Simulation summary

* Pt2BaSi (Pnma, #62): DFT (r2SCAN) resistivity–mean free path product along the worst axis 65.2 ×10⁻¹⁶ Ω m²
* indium sesquiselenide (Cc, #9): r2SCAN and r2SCAN+rVV10 refractive index for light polarized along the b axis 2.625, refractive index n for polarisation along θ = 73° from z, φ = 0° from x 2.626, refractive index n for polarisation along θ = 17° from z, φ = 180° from x 2.691
* lanthanum yttrium sulfide (Pnma, #62): r2SCAN and r2SCAN+rVV10 static ε_r 19
* B3As2Sb (I-4m2, #119), under biaxial strain of +2% in the (001) plane: MS2 cell volume per atom 15 Å3/atom
* Ta4Zr2C3As3 (C2/c, #15): DFT (r2SCAN) mean Bader charge on zirconium atoms 1.75 e, mean Bader charge on tantalum atoms 1.61 e, mean Bader charge on carbon atoms -2.04 e, mean Bader charge on arsenic atoms -1.27 e
* Ba3Si6O9N4 (P3, #143): DFT (r2SCAN) (remark: signs depend on the cell's orientation) Pockels tensor component r51 0.33 pm/V, Pockels tensor component r13 -0.28 pm/V, Pockels tensor component r22 0.19 pm/V, Pockels tensor component r11 0.13 pm/V, Pockels tensor component r41 0.06 pm/V, Pockels tensor component r33 0.00 pm/V
* BiCdNa (F-43m, #216): vdW-DF-cx cell volume per atom 30 Å3/atom
* hexagonal niobium diboride: HSE12s density of states within about 0.2 eV of the Fermi energy 0.286 states/eV per atom, mean magnitude of the group velocity on the Fermi surface 10.03 10⁵ m/s